DFT results

With G₀W₀@r2SCAN, with spin-orbit coupling where it matters, at 300 K, we obtain for Ga2GeTe [Pmc21, no. 26] (start: r²SCAN, carriers: holes) a density-of-states mass of the holes by G0W0 of 0.33 mₑ.